Calculated properties

[r2SCAN+SOC] Nb8Rh [Fmmm]: unit cell volume (36 atoms) = 627.6 Å³
[r2SCAN+rVV10] GeO2 [P2/m]: unit-cell volume (Z = 6) = 189.7 Å³
[r2SCAN+rVV10] Li4CdP2 [R3m]: volume of the unit cell (hexagonal axes) = 337.1 Å³, number of formula units Z = 3, volume per atom = 16.05 Å³
[r2SCAN] SrCu3S4 [Cmmm]: unit cell volume (Z = 2) = 351.7 Å³
[PET-OMat-S (machine-learned potential)] Li2TlAsS4 [I-42m]: volume of the conventional unit cell (Z = 2) = 373.3 Å³
[PBE] LaLu5ScAlO12 [Cm]: unit cell volume (40 atoms) = 542.8 Å³
[EAM (force field)] FeCoCu [P3m1]: unit cell volume = 34.67 Å³, number of atoms in the cell = 3
[optB88-vdW] Mn2N [P6_3/mmc]: unit cell volume = 52.61 Å³, number of atoms in the cell = 6